First-principles data

BaAl4Se7 (Pc)
functional: DFT (r2SCAN)
NLO coefficient d_powder: 7.03 pm/V
largest nonlinear optical coefficient d with fundamental and second harmonic polarised in the same direction: 11.9 pm/V
Miller δ: 0.087 pm/V

melt-quenched amorphous arsenic-tellurium (35 at.% As and 65 at.% Te)
functional: a learned potential
specific mass: 5.492 g/cm³
atomic density: 30.296 atoms/nm³
average coordination number: 2.569

Tl5Br2Cl3 (C2/m)
functional: r2SCAN+rVV10
shortest Tl–Cl distance: 3.03 angstrom
shortest Tl–Br distance: 3.30 angstrom

LaAuS2 (Pnnm)
functional: r2SCAN+rVV10
bulk elastic modulus: 55 GPa

La3CuO6 (Cmc21)
functional: DFT (r2SCAN)
per-atom electron population of the occupied O(2p) states: 4.8
occupied O 2p band center relative to the valence band maximum: -1.97 eV

MoAlB MAB phase (Cmcm), electrons
functional: r2SCAN + spin-orbit coupling
remark: The undoped crystal's own electrons and holes change the coefficient by 10 μV/K or more up to 10²¹ per cm³ at 300 K, up to 10²¹ at 600 K and up to 10²¹ at 900 K, and the second set's often at heavier doping and lower temperature too. Those values hang on the overlap, and on giving electrons and holes the same relaxation time. r2SCAN can close a real gap. HSE06 gives these bands no gap
Seebeck coefficient at room temperature and a carrier concentration of 1e+18 cm⁻³: -13 μV K⁻¹
Seebeck coefficient at room temperature and a carrier concentration of 1e+19 cm⁻³: -13 μV K⁻¹
Seebeck coefficient at room temperature and a carrier concentration of 1e+20 cm⁻³: -12 μV K⁻¹
Seebeck coefficient at room temperature and a carrier concentration of 1e+21 cm⁻³: -10 μV K⁻¹

LaBi3O6 (Cmcm)
functional: r2SCAN+rVV10
V/N: 16.6 Å³ per atom

MnV2Te4 (C2/m)
functional: hybrid DFT (HSE06)
theoretical spin-resolved band gap (one channel): 1.14 eV

γ-trititanium pentoxide
functional: DFT (r2SCAN)
magnetic polarization J: 0.27 T
spin polarisation P(EF): 94 %

RaLa2Cr2TiO9 (Cmmm)
functional: r2SCAN+U
average Bader volume of Ra: 22.1 Å³
average Bader volume of La: 17.7 Å³
average Bader volume of Cr: 7.3 Å³
average Bader volume of Ti: 6.7 Å³
average Bader volume of O: 11.6 Å³

P63/mmc Mg(0001) on 6H SiC(0001)B
functional: r2SCAN+rVV10
remark: this method failed a lab check: work of separation
work of separation per unit area: 3.07 J/m²

RaAg6F12 (R-3m)
functional: DFT (r2SCAN)
energy above the ground-state hull: 10 meV per atom
cohesive energy per atom: 3.26 eV per atom
volumetric mass density: 6.49 g/cm³
spin-orbit-corrected formation energy per atom: -1.724 eV per atom